Calculated properties

Crystal; Space group; Theory; Shortest Ti–Ni distance [Å]; Shortest Ti–Cu distance [Å]
TiNiCu; I4mm, no. 107; r²SCAN; 2.52; 2.55